Computed values

With r²SCAN, we obtain for TaNi₂Cu (I4/mmm) a magnetic moment of 0.0 Bohr magnetons per atom.